Calculated properties

At the DFT-r2SCAN level, the Ca-Pt-Al compound CaPtAl (Pnma) shows a perceptual lightness L* of 77, an a* of 3, a b* value of 3 and a C* value in CIELAB color space of 4. At the MACE-MPA-0 (machine-learned potential) level, GdHO2 (P2_1/m) shows a volume per atom of 11.9 A^3/atom. According to DFT-r2SCAN, the Y-Mg-Fe compound Y12MgFe6 (Im-3) has an Y magnetic moment of -0.15 Bohr magnetons, a Mg magnetic moment of -0.03 Bohr magnetons and a Fe magnetic moment of 2.25 Bohr magnetons. At the DFT-r2SCAN level, MnNi14Al (P4/mmm) shows a magnetic moment of 0.77 μB per atom. According to r²SCAN+U, KNpO3 (Pnma) has an average Bader charge of K of 0.85 e, an average Bader charge of Np of 2.70 e and an average Bader charge of O of -1.18 e. According to r²SCAN+rVV10 shifted to the HSE06 gap, sodium calcium cerium telluride (Na2CaCeTe4) (P2/m) has a refractive index n for 589 nm light polarised at 30° to the c axis of 3.28, an index of refraction along b at a wavelength of 589 nm of 3.80 and a refractive index n at 11° from [100] (λ = 589 nm) of 3.88. According to DFT-r2SCAN, the Cu-Au compound Cu8Au3 (C2/m) has an average interband dielectric loss factor ε″ over the 800–2500 nm band of 13. At the DFT-r2SCAN level, thorium nitride (Th3N4) (R-3m) (for T = 300 K) shows a κ_ph ∥ a of 5.9 W m⁻¹ K⁻¹, a κ_ph ∥ b of 5.9 W m⁻¹ K⁻¹ and a κ_L,c of 4.5 W m⁻¹ K⁻¹.